Q: What does r2SCAN+U, with HSE06's ε∞ give for rhombohedral NpWO6 (R-3, #148)?
A: The low-frequency dielectric constant is 129.3.

Q: What does hybrid DFT (HSE06) give for niobium on the lithium site in cation-ordered rock salt Li3NbO4?
A: The (+1/0) level relative to the valence band maximum is 4.30 eV, the (+1/0) level's depth below the conduction band minimum is 1.34 eV, the (0/−1) level relative to the valence band maximum is 4.45 eV, the (0/−1) level's depth below the conduction band minimum is 1.20 eV, the (−1/−2) level relative to the valence band maximum is 4.77 eV and the (−1/−2) level's depth below the conduction band minimum is 0.87 eV.

Q: What does DFT (PBEsol) give for orthorhombic Cu7Zn2Ga2 (Imm2, #44)?
A: The DOS within ~0.4 eV of EF is 0.273 states/eV per atom.

Task: estimate the hybrid DFT (HSE06) result for copper on the aluminum site in tetragonal CuAlS2 (P-4m2, #115) (remark: further charges may be stable).
Answer: (0/−1) level relative to the valence band maximum 0.22 eV, (0/−1) level's depth below the conduction band minimum 2.54 eV, (−1/−2) level relative to the valence band maximum 1.24 eV and (−1/−2) level's depth below the conduction band minimum 1.52 eV

Task: estimate the DFT (r2SCAN) result for cubic ScCoCuGa (F-43m, #216).
Answer: density of states at the Fermi energy 0.42 per eV per atom

Q: What does r2SCAN+U+rVV10 give for trigonal Cs2CuVCl6 (P-3m1, #164)?
A: The average vanadium spin moment with its induced spin polarisation included is 2 μB.

Task: estimate the r2SCAN+rVV10 result for C10H10MnN4O10 (P21/c).
Answer: computed E_gap 1.68 eV

Q: What does r2SCAN+rVV10 with HSE06 band edges give for a cubic LuIr2 (111) contact to orthorhombic Ba5Sb4 (201) (remark: this method failed a lab check: a barrier's change between two metals on one substrate)?
A: The electron barrier height is 0.170 eV and the hole barrier height is 0.543 eV.

Task: estimate the DFT (r2SCAN) result for orthorhombic Ag3Au5 (Cmmm, #65).
Answer: density of states at the Fermi energy 0.25 per eV per atom

Task: estimate the DFT (r2SCAN) result for trigonal LaBiGeO6 (P312, #149).
Answer: ΔEf -2.05 eV atom⁻¹

Q: What does r2SCAN with HSE06 band edges give for MoPt2Si3 on top of BeTe (001) (remark: this method failed its lab check)?
A: The electron barrier height is 1.92 eV and the hole barrier height is 0.49 eV.

In experiments on (H3O)Br·H2O (P21/c), the density is 2.11 g/cm³ (solid, 258 K).
Q: What does r2SCAN+rVV10 give for monoclinic (H3O)Br·H2O (P21/c, #14)?
A: The hull distance is 3 meV/atom, the E_coh per atom is 3.29 eV atom⁻¹ and the density is 2.29 g/cm^3.

Q: What does DFT (r2SCAN) give for Y4Co7Sn6 (Im-3m)?
A: The magnetic moment per atom is 0.00 μ_B/atom.

Task: estimate the r2SCAN+D3(BJ) result for trigonal Cs6OTe2 (P-3m1, #164) (remark: doubtful).
Answer: orientationally averaged effective hole mass (harmonic average) 1.618 mₑ

Task: estimate the DFT (r2SCAN) result for Ca2Pd4ZnSi3 (P-4m2) (remark: metallic, and in good metals electrons carry most of the heat).
Answer: B/G 3.91, longitudinal sound velocity 4.93 km/s, transverse wave speed cT 2.15 km/s, average acoustic velocity 2.43 km/s, Debye characteristic temperature 278 K and minimum lattice thermal conductivity 0.76 W/m-K

Q: What does hybrid DFT (HSE06) give for B vacancy in BaB2Se6 (Cmce)?
A: The (+1/−1) level relative to the valence band maximum is 0.76 eV and the (+1/−1) level's depth below the conduction band minimum is 1.96 eV.

Task: estimate the DFT (r2SCAN) result for Nb12WO33 (C2) (remark: signs depend on the cell's orientation).
Answer: electronic part of the linear electro-optic coefficient r22 -1.05 pm/V, electronic part of the linear electro-optic coefficient r61 -0.07 pm/V, electronic part of the linear electro-optic coefficient r32 -0.22 pm/V, electronic part of the linear electro-optic coefficient r12 -0.07 pm/V, electronic part of the linear electro-optic coefficient r43 -0.23 pm/V and electronic part of the linear electro-optic coefficient r41 0.03 pm/V

Task: estimate the DFT (PBEsol) result for tetragonal CsRbGeCl4 (I4mm, #107) (-1% uniaxial strain along [110]).
Answer: strain-induced change in total energy 0.227 meV/atom and σ_uniaxial (tensile > 0) -0.230 GPa

Q: What does r2SCAN+rVV10 give for cubic NiIn2 (Fm-3m, #225) (-1% biaxial strain in the (001) plane)?
A: The V/N is 19.0 Å3/atom.

Q: What does DFT (r2SCAN) give for monoclinic HfAuSi (C2/m, #12)?
A: The ΔEf is -0.60 eV atom⁻¹.

Q: What does r2SCAN+rVV10 give for orthorhombic La3Sb2Se (Immm, #71)?
A: The DOS at EF with SOC is 0.34 per eV per atom.

Task: estimate the DFT (r2SCAN) result for monoclinic Ca2HoTaO6 (P21/c, #14) (at 300 K).
Answer: lattice contribution to the thermal conductivity along a within one grain of size 100 nm 2.4 W/m-K, intragranular κ_lat along the b axis (grain size 100 nm) 2.3 W/m-K and intragrain lattice thermal conductivity along c for a grain size of 100 nm 2.4 W/m-K

Q: What does DFT (r2SCAN) give for rhombohedral Ba2SrNp3N8 (R3m, #160)?
A: The ΔEf is -1.18 eV atom⁻¹.

Q: What does r2SCAN shifted to the HSE06 gap give for Cu3O2(AsO4) (Cmc21)?
A: The refractive index na at 589 nm is 2.67, the b-axis refractive index at 589 nm is 2.20 and the index of refraction for c-polarized light (589 nm) is 2.60.